First-principles data

- intermetallic LuHgIn (#186): r²SCAN ρ(300 K) 25.2 μΩ cm
- Zr2BI2 (#164): GGA-PBEsol ρ(300 K) 38.2 μΩ cm